NpLi2NaCl6 (space group R3) was studied in r2SCAN+U, where its unit cell volume (hexagonal axes, Z = 3) equals 714.6 Å³.
Within SevenNet-0 (machine-learned potential), L12 Pt3Cr (space group Pm-3m) is found to have a cell volume V (4 atoms) of 60.24 Å³.
Pt2NiTi (space group P4/mmm) was studied in r2SCAN, where its cell volume equals 55.64 Å³ and its number of atoms in the cell equals 4.
NiCoFeMn (space group R3m) was studied in PET-OMat-S (machine-learned potential), where its volume of the conventional unit cell (hexagonal axes, Z = 3) equals 128.5 Å³.
Within HSE06, Ta2IrAlO8 (space group Cmm2) is found to have a volume of the unit cell of 256.8 Å³, a number of formula units Z of 2 and a volume per atom of 10.70 Å³.
Within r2SCAN, SnCd3Pb2Se6 (space group P3m1) is found to have a cell volume of 308.9 Å³ and a number of atoms in the cell of 12.
Within r2SCAN, Ta2ZrC3 (space group Immm) is found to have a unit cell volume of 140.0 Å³ and a number of atoms in the cell of 12.
Ga3Nb3Ti3ZrHf2 (space group Cmm2) was studied in PBEsol, where its unit cell volume (Z = 2) equals 418.5 Å³ and its volume per atom equals 17.44 Å³.
NbGaSi (space group Cmcm) was studied in r2SCAN+rVV10, where its unit cell volume equals 183.5 Å³, its number of formula units Z equals 4 and its volume per atom equals 15.29 Å³.
Within PBEsol, PbSiP2 (space group I-42d) is found to have a unit cell volume (16 atoms) of 348.5 Å³ and a volume per atom of 21.78 Å³.
SrI2 (space group R-3m) was studied in BEEF-vdW, where its cell volume (hexagonal axes, Z = 3) equals 456.1 Å³.
Within MACE-MPA-0 (machine-learned potential), Al3InP2Sb2 (space group Pm) is found to have a cell volume V of 207.7 Å³, a number of atoms in the cell of 8 and a volume per atom of 25.96 Å³.